PBEsol run on Rh₃Sn intermetallic (space group I4/mmm) finished: cell volume V (Z = 2) = 119.0 Å³
r²SCAN run on zinc beryllium oxide Zn₃BeO₄ (space group I4̄2m) finished: cell volume V = 165.0 Å³, number of atoms in the cell = 16
r²SCAN run on CePtZn intermetallic (space group Pnma) finished: cell volume V (Z = 4) = 247.1 Å³
r²SCAN run on indium sodium oxide InNaO (space group P4̄2m) finished: cell volume V (Z = 4) = 257.2 Å³, volume per atom = 21.44 Å³
r²SCAN run on Mg6NiPt5 (space group Cmmm) finished: cell volume V = 364.8 Å³, number of formula units Z = 2, volume per atom = 15.20 Å³
r²SCAN run on Ba₄Ag₂Zn intermetallic (space group I4/mmm) finished: cell volume V (Z = 2) = 540.8 Å³, volume per atom = 38.63 Å³
LDA run on Mn₂OSe (space group I4̄m2) (remark: not the ground state) finished: cell volume V (8 atoms) = 97.30 Å³
r2SCAN+rVV10 run on lithium platinum sulfide Li₂PtS₃ (space group P3̄1m) finished: cell volume V (Z = 2) = 193.0 Å³
PBEsol run on calcium magnesium disilicate (space group R3̄) finished: cell volume V (hexagonal axes) = 335.3 Å³, number of atoms in the cell = 30, volume per atom = 11.18 Å³
PBEsol run on Cd24Be7SnSe32 (space group P-43m) finished: cell volume V (Z = 1) = 1627 Å³
optB86b-vdW run on Na2AgBr3 (space group P4/nmm) finished: cell volume V (12 atoms) = 303.5 Å³
PET-OMat-S (machine-learned potential) run on In₃BP₃Sb (space group Amm2) finished: cell volume V (16 atoms) = 388.9 Å³
SevenNet-l3i5 (machine-learned potential) run on Mn₆CoAl intermetallic (space group P4/mmm) finished: cell volume V (Z = 1) = 91.24 Å³
r2SCAN+D3 run on CaBi₂ intermetallic (space group Cmcm) finished: cell volume V (12 atoms) = 364.3 Å³, volume per atom = 30.36 Å³
r²SCAN run on Sn₄GeSe₆ (space group C2/m) finished: cell volume V (22 atoms) = 586.9 Å³
SevenNet-l3i5 (machine-learned potential) run on Zr3Mn3Ir3Si2Ge (space group Imm2) finished: cell volume V = 352.9 Å³, number of formula units Z = 2
PET-OMat-S (machine-learned potential) run on FePdNi intermetallic (space group Cmcm) finished: cell volume V = 146.8 Å³, number of formula units Z = 4
LDA run on hafnium zirconium oxide Hf₂Zr₂O (space group P3̄m1) finished: cell volume V = 88.27 Å³, number of formula units Z = 1
r²SCAN run on KMg₃AlGe₃O₁₀(OH)F (space group P1) finished: cell volume V (Z = 1) = 264.4 Å³
r²SCAN run on Cs₂KLa₃Te₅Se (space group P1) finished: cell volume V = 497.9 Å³, number of atoms in the cell = 12
PBEsol run on Ti₂Pt intermetallic (space group I4/mmm) finished: cell volume V = 93.06 Å³, number of atoms in the cell = 6, volume per atom = 15.51 Å³
HSE06 run on post-perovskite MgGeO3 (space group Cmcm) finished: cell volume V = 181.3 Å³, number of formula units Z = 4, volume per atom = 9.066 Å³
r²SCAN run on yttrium cyanamide (space group C2/m) finished: cell volume V (22 atoms) = 280.5 Å³, volume per atom = 12.75 Å³
PBEsol run on AgSeO₃ (space group P2₁/m) finished: cell volume V = 243.1 Å³, number of formula units Z = 4